With r2SCAN, we obtain for ThAuIn (P-62m) a cell volume V (9 atoms) of 221.6 Å³.
With PBEsol, we obtain for K2NiF4-type calcium orthogermanate a volume of the unit cell (14 atoms) of 162.8 Å³.
With PBEsol, we obtain for WZ indium phosphide a volume of the conventional unit cell of 101.5 Å³, a number of formula units Z of 2 and a volume per atom of 25.37 Å³.
Calculations on Na$_4$CdO$_3$ (P$\bar{1}$) with r2SCAN yield a cell volume V of 238.1 Å³ and a number of atoms in the cell of 16.
Calculations on CaYAlO$_4$ (CALYO) (I4mm) with r2SCAN yield a unit cell volume (14 atoms) of 156.2 Å³ and a volume per atom of 11.16 Å³.
With r2SCAN, we obtain for Sn4GeSi7 (Cm) a unit-cell volume (24 atoms) of 597.1 Å³.
With MACE-MPA-0 (machine-learned potential), we obtain for Sr$_2$HfZrO$_6$ (C2/m) a unit cell volume of 283.6 Å³ and a number of formula units Z of 2.
Calculations on CdGaAlSTe2Se (P1) with r2SCAN yield a cell volume of 200.9 Å³, a number of formula units Z of 1 and a volume per atom of 28.70 Å³.
With r2SCAN, we obtain for Li$_4$Ga$_3$H$_{12}$(BH$_4$) (P1) a unit-cell volume of 254.6 Å³ and a number of atoms in the cell of 24.
With MACE-MPA-0 (machine-learned potential), we obtain for Hf3ZrO8 (Pmmm) a volume of the unit cell (12 atoms) of 132.2 Å³.
With r2SCAN, we obtain for Pd4AlGe (Pmc21) a unit cell volume of 176.2 Å³ and a number of formula units Z of 2.
With r2SCAN, we obtain for MgAu3Zn4 (Immm) a volume of the unit cell (Z = 2) of 251.7 Å³.
Calculations on Ag$_2$TlGaSSe$_3$ (P1) with r2SCAN yield a volume of the conventional unit cell of 208.4 Å³ and a number of formula units Z of 1.
With r2SCAN+SOC, we obtain for CsRbLiGaH$_6$ (P3m1) a unit-cell volume (10 atoms) of 153.7 Å³.
With PBEsol, we obtain for MgY$_3$Pd$_2$CuAl$_2$ (Amm2) a cell volume (18 atoms) of 353.6 Å³ and a volume per atom of 19.64 Å³.
Calculations on Mg$_2$HfSnO$_6$ (R3) with r2SCAN+U+rVV10 yield a volume of the unit cell (hexagonal axes, 30 atoms) of 338.7 Å³ and a volume per atom of 11.29 Å³.